First-principles data

At the r2SCAN+D3(BJ)-ATM level, ScPt2In in No. 194 shows an energy of formation of -1.0 eV per atom.

At the r2SCAN+U level, NaCuCrCl6 in No. 5 shows an energy of formation of -1.3 eV per atom.

At the r2SCAN level, Fe2ReAl in No. 225 shows an energy of formation of -0.1 eV per atom.

According to r2SCAN, Hf5TiTe6 in P-62m has an energy of formation of -0.8 eV per atom.

According to PBEsol, In3Al3Sb2As4 in P3m1 has an energy of formation of -0.2 eV per atom.

According to LAK, GdAgGe in No. 189 has an energy of formation of -0.5 eV per atom.

According to vdW-DF-cx, AsTe2Se6 in No. 12 has an energy of formation of 0.0 eV per atom.

According to r2SCAN, ZrCrNi4 in No. 216 has an energy of formation of -0.3 eV per atom.

According to r2SCAN, Li2AuCd2 in No. 12 has an energy of formation of -0.4 eV per atom.

According to r2SCAN, V6RhSi in No. 200 has an energy of formation of -0.4 eV per atom.

At the r2SCAN level, NiRh2Pt6 in C2/m shows an energy of formation of 0.0 eV per atom.

According to r2SCAN, TlYO3 in No. 148 has an energy of formation of -2.3 eV per atom.

According to rVV10, C12H8AgN5Se3 in No. 5 has an energy of formation of 0.1 eV per atom.

At the r2SCAN level, Y5Mg4Ru4 in No. 87 shows an energy of formation of -0.2 eV per atom.

At the r2SCAN+rVV10 level, Rb3La2NdTe6 in No. 12 shows an energy of formation of -1.7 eV per atom.

According to r2SCAN, Ti3ZnB4 in No. 47 has an energy of formation of -0.9 eV per atom.

At the r2SCAN level, Ag2WO4 in No. 14 (ISPIN = 1) shows an energy of formation of -1.4 eV per atom. In the lab, Ag2WO4 (phase not stated) shows a formation enthalpy of -965.71 kJ/mol.

At the r2SCAN level, LaLuCr2CSi2 in No. 63 shows an energy of formation of -0.4 eV per atom.

At the PET-OMat-S (machine-learned potential) level, CaLa2PtAl3Ge2 in No. 38 shows an energy of formation of -0.8 eV per atom.

At the r2SCAN level, Hf2MoO4(PO4)2 in No. 60 shows an energy of formation of -2.9 eV per atom.

According to LDA+SOC, RaSr3S4 in No. 65 has an energy of formation of -2.2 eV per atom.

At the r2SCAN level, K2AcPu3O12 in No. 166 shows an energy of formation of -2.7 eV per atom.

At the r2SCAN level, Ce2OS2 in No. 62 shows an energy of formation of -2.9 eV per atom.

According to r2SCAN, GdLuCu2Si2 in No. 164 (1:1 superlattice) has an energy of formation of -0.7 eV per atom.